Computed values

Formula  Space group  Method  Result
Cd5S4Te  R3m  HSE  cell volume (hexagonal axes, 30 atoms) 818.3 Å³; volume per atom 27.28 Å³
BaSe  P63/mmc  GGA-PBEsol  cell volume (Z = 2) 138.6 Å³
V2HfBaO8  P-3m1  GGA-PBEsol  cell volume (12 atoms) 195.6 Å³; volume per atom 16.30 Å³
Pd2LuBaP2  P-3m1  revTPSS  cell volume (6 atoms) 119.1 Å³